Computed values

compound, space group, method, remark, maximum zone-center phonon frequency (no LO-TO splitting) [cm-1]
B2 nickel monoaluminide, "Pm-3m, no. 221", DFT (PBE), without LO-TO splitting, 290